First-principles data

Q: What does PBEsol give for Hf2Mn (I4/mmm)?
A: The θD from the mean sound velocity is 203.7 K.

Q: What does r2SCAN give for Y₈As₃NSe₄ (R3̄m, #166)?
A: The ε2^inter(3 eV) is 4.6 and the ε2^inter(5 eV) is 8.2.

Task: estimate the r2SCAN+rVV10 result for In₂Hg₂Se₅ (C2, #5).
Answer: formation enthalpy -0.50 eV/atom

Task: estimate the HSE06 with spin–orbit coupling result for hole-type charge carriers in TaSeO₅ (P1, #1) (remark: The holes are so heavy that they may hop rather than move in bands, which the calculation assumes).
Answer: S at carrier concentration 1e+18 cm⁻³ and T = 900 K 800 uV/K, S at carrier concentration 1e+19 cm⁻³ and T = 900 K 601 uV/K, S at carrier concentration 1e+20 cm⁻³ and T = 900 K 403 uV/K and S at carrier concentration 1e+21 cm⁻³ and T = 900 K 201 uV/K

Task: estimate the HSE06 result for spinel cobalt gallate.
Answer: magnetic moment 0.00 Bohr magnetons per atom

Task: estimate the r2SCAN result for Sr₆Ge₅N₂ (Pmmn, #59).
Answer: modulus of elasticity in shear 33.9 GPa, elastic modulus 82.6 GPa, transverse contraction ratio 0.22, density 4.62 g/cm3, K 48.7 GPa and Ranganathan–Ostoja-Starzewski anisotropy index 0.17

Task: estimate the r2SCAN result for Al₃ZnRh₄ (I4/mmm, #139).
Answer: average atomic basin volume of rhodium from Bader analysis 20.0 Å^3, average atomic basin volume of zinc from Bader analysis 10.2 Å^3 and average atomic basin volume of aluminum from Bader analysis 5.1 Å^3

Task: estimate the r2SCAN result for Sn₃InMg₄Sr₂ (P4̄m2, #115).
Answer: 5s-projected electron count per In site in the occupied bands 1.5, mean energy of the filled indium 5s states measured from the Fermi level -5.19 eV, 5p-projected electron count per In site in the occupied bands 2.8, mean energy of the filled indium 5p states measured from the Fermi level -2.16 eV, 5s-projected electron count per Sn site in the occupied bands 1.7 and mean energy of the filled tin 5s states measured from the Fermi level -7.34 eV